Computed values

formula  symmetry  theory  result
Ba4SiGeO8  Pmn21  PBEsol  unit cell volume 450.6 Å³; number of atoms in the cell 28
Na4Co3O8  P1  r²SCAN+U  unit cell volume (15 atoms) 162.9 Å³; volume per atom 10.86 Å³